Calculated properties

1. orthorhombic CaTe in Cmcm, orthorhombic: DFT (PBE) cell volume V (8 atoms) 282.1 Å³, volume per atom 35.26 Å³
2. orthorhombic AgCu2GaSe4 in Pmn2_1, orthorhombic: r2SCAN meta-GGA cell volume V 357.6 Å³, number of formula units Z 2, volume per atom 22.35 Å³
3. monoclinic Pb2Ti4O9F2 in C2/m, monoclinic: r2SCAN meta-GGA cell volume V 423.3 Å³, number of formula units Z 2
4. monoclinic Cu2Se in C2/m, monoclinic: r2SCAN+rVV10 cell volume V (Z = 4) 194.8 Å³
5. cubic Ni3S4 in Fd-3m, cubic: MACE-MPA-0 (machine-learned potential) cell volume V (56 atoms) 849.8 Å³
6. orthorhombic MoZr4N5 in Immm, orthorhombic: r2SCAN meta-GGA cell volume V (20 atoms) 233.6 Å³
7. half-Heusler TiPtGe: vdW-DF3-opt2 cell volume V 210.1 Å³, number of formula units Z 4
8. PdPt5Sn2 in I4/mmm: DFT (PBEsol) cell volume V 255.9 Å³, number of atoms in the cell 16, volume per atom 16.00 Å³
9. tetragonal SnS2 in I-42d, tetragonal: r2SCAN+D3(BJ) cell volume V 325.3 Å³, number of formula units Z 4
10. L12 Ni3Mn in Pm-3m, cubic: DFT-LDA cell volume V 41.29 Å³, number of formula units Z 1
11. Mn2VSi in F-43m: MACE-MPA-0 (machine-learned potential) cell volume V (Z = 4) 181.9 Å³
12. beta-Ga2O3: BLYP cell volume V 225.6 Å³, number of formula units Z 4